Simulation summary

As measured, unstrained TaSe2 (3R, R-3m) has a = 3.428, c = 19.1 Å (phase reported at Ta excess x 0.03-0.25). As measured, unstrained TaSe2 (CdCl2 type, R-3m) has a density of 8.593 g/cm³ (powder, X-ray density). When the tantalum selenide TaSe$_{2}$ (space group R$\bar{3}$m, No. 166) (uniaxial strain ε = +1.6% along [1$\bar{1}$00]) is calculated with r2SCAN+D3(BJ), the length of lattice vector c is 19.17 Å, the density ρ is 8.282 g cm⁻³, the avg. NN distance r$_{NN}$ is 2.593 Å, the shortest Ta–X distance (X in the first shell) is 2.593 Å, the largest Ta–ligand distance in the first coordination shell is 2.601 Å and the average strain perpendicular to the loading direction is -0.276 %.

We ran r2SCAN on Nb5W4Co (space group P4/mmm) (+3% biaxial strain in the (100) plane) (remark: not the ground state; doubtful) and found that its length of lattice vector c is 16.33 Å, its density ρ is 12.36 g cm⁻³, its avg. NN distance r$_{NN}$ is 2.792 Å, its shortest W–X distance (X in the first shell) is 2.797 Å, its largest W–ligand distance in the first coordination shell is 3.350 Å and its out-of-plane strain ε$_{⊥}$ for the (100) orientation is -2.423 %.

We ran PBEsol on the iron titanium silicide FeTi$_{2}$Si$_{2}$ (space group P4/mbm, No. 127) (+1% equibiaxial strain in (100)) and found that its length of lattice vector c is 3.819 Å, its density ρ is 5.019 g cm⁻³, its avg. NN distance r$_{NN}$ is 2.391 Å, its shortest Ti–X distance (X in the first shell) is 2.513 Å, its largest Ti–ligand distance in the first coordination shell is 3.169 Å and its out-of-plane strain ε$_{⊥}$ for the (100) orientation is -0.896 %.

Experiment gives unstrained ZnCu2GeS4 (orthorhombic, Pmn21) a density of 4.35 g/cm³. When ZnCu$_{2}$GeS$_{4}$ (space group Ama2, No. 40) (-3% equibiaxial strain in (001)) is calculated with HSE06 (remark: doubtful: the cell may not be fully relaxed), the length of lattice vector c is 11.08 Å, the density ρ is 4.374 g cm⁻³, the avg. NN distance r$_{NN}$ is 2.257 Å, the shortest Ge–X distance (X in the first shell) is 2.190 Å, the largest Ge–ligand distance in the first coordination shell is 2.287 Å and the out-of-plane strain ε$_{⊥}$ for the (001) orientation is 5.051 %.

Measurements on unstrained PbO (tetragonal, P4/nmm) find a = 3.976, c = 5.025 Å. Measurements on unstrained PbO (α, P4/nmm) find a density of 9.13 g/cm³. We ran r2SCAN+rVV10 on litharge (PbO) (uniaxial strain ε = -2% along [100]) and found that its length of lattice vector c is 5.013 Å, its density ρ is 9.347 g cm⁻³, its avg. NN distance r$_{NN}$ is 2.303 Å, its shortest Pb–X distance (X in the first shell) is 2.303 Å, its largest Pb–ligand distance in the first coordination shell is 2.328 Å and its average strain perpendicular to the loading direction is 1.016 %.

We ran r2SCAN on a Br$_{\mathrm{O}}$ center (site 1 of 4) in Ruddlesden–Popper Ti$_{3}$Sr$_{4}$O$_{10}$ (5% Br-doped) and found that its length of lattice vector c is 28.20 Å, its avg. dopant–NN distance (2 neighbors) is 2.415 Å and its atomic volume change ΔΩ/Ω$_{0}$ is 5.578 %.

When a C$_{\mathrm{Ge}}$ center in Bi$_{2}$Ge$_{3}$O$_{9}$ (space group P6$_{3}$/m, No. 176) (1/6 substitution) is calculated with HSE06, the length of lattice vector c is 9.784 Å, the avg. dopant–NN distance (4 neighbors) is 1.396 Å and the atomic volume change ΔΩ/Ω$_{0}$ is -5.147 %.

In the lab, unstrained NiAs (NiAs type, P63/mmc) shows a = 3.61, c = 5.03 Å (composition may deviate from nominal). In the lab, unstrained NiAs (nickeline, P63/mmc) shows a density of 7.7 g/cm³. When nickeline (NiAs) (space group P63/mmc) (+1.5% biaxial strain in the (10-10) plane) is calculated with r2SCAN, the length of lattice vector c is 5.084 Å, the density ρ is 7.771 g cm⁻³, the avg. NN distance r$_{NN}$ is 2.430 Å, the shortest As–X distance (X in the first shell) is 2.430 Å, the largest As–ligand distance in the first coordination shell is 2.441 Å and the out-of-plane strain ε$_{⊥}$ for the (10$\bar{1}$0) orientation is -1.508 %.

We ran r2SCAN on an Au$_{\mathrm{Bi}}$ center (6-fold site) in pilsenite (Bi$_{4}$Te$_{3}$) (1/16 substitution) (remark: doubtful) and found that its length of lattice vector c is 43.52 Å.

When GaBaGeF (space group P4/nmm, No. 129) is calculated with r2SCAN (remark: doubtful), the length of lattice vector c is 9.758 Å.